Calculated properties

ordered Rh<sub>2</sub>As<sub>0.5</sub>P<sub>0.5</sub> (P4/mmm) was studied in r²SCAN, where its free-carrier plasma energy without interband screening equals 6.47 eV, its smallest eigenvalue of the unscreened plasma frequency tensor equals 6.37 eV, its ħω of the lowest plasmon equals 21.64 eV, its solar absorptance α<sub>s</sub> (opaque) equals 41 %, its fraction of daylight transmitted by a 10-nm-thick film equals 27 % and its hyperbolic bandwidth equals 0.00 eV.
Within ensemble Monte Carlo (on r2SCAN's valleys corrected by HSE06), InGaSe<sub>3</sub> (Cmc2<sub>1</sub>) (bands: hse06, direction: fastest, kelvin: 300, field: 100, length: 50) is found to have a transient electron drift velocity averaged over the initial 50 nm at 100 kV/cm of 1.86 10⁷ cm/s and an electron mobility parallel to the electric field (Monte Carlo) of 520 cm² V⁻¹ s⁻¹.
Within r²SCAN, Co<sub>7</sub>Pd (P-6m2) is found to have an ε′(633 nm) of -11 and an imaginary part of the relative permittivity at 633 nm of 36.
Cr<sub>2</sub>ZrO<sub>8</sub> (Pmn2<sub>1</sub>) was studied in r²SCAN, where its stiffness matrix element C<sub>11</sub> equals 101 GPa, its stiffness matrix element C<sub>12</sub> equals 19.1 GPa, its stiffness matrix element C<sub>13</sub> equals 28.7 GPa, its stiffness matrix element C<sub>22</sub> equals 22.2 GPa, its stiffness matrix element C<sub>23</sub> equals 29.0 GPa and its stiffness matrix element C<sub>33</sub> equals 55.8 GPa.
Ti8ON7 (Fm-3m) was studied in r²SCAN, where its superconducting energy gap equals 1.3 meV, its superconducting gap spread equals 44 %, its London length λ<sub>L</sub> equals 55 nm, its coherence length equals 45 nm, its renormalized Sommerfeld coefficient γ<sub>0</sub>(1 + λ<sub>ep</sub>) equals 24 mJ/(K² mol of formula units) and its N(E<sub>F</sub>) for both spins equals 0.38 per eV per atom.
Within LAK, LuSiO (R-3m) (remark: doubtful) is found to have an average electron effective mass of 0.29 m_e.
Ba<sub>3</sub>Cu (Cmmm) was studied in PBEsol, where its cell volume per atom equals 48.7 Å3/atom.
Within r2SCAN+U, K<sub>2</sub>NaNiF<sub>6</sub> (I4/mmm) is found to have a formation energy relative to the convex hull of 0.0 meV per atom and a volumetric mass density of 3.35 g/cm^3.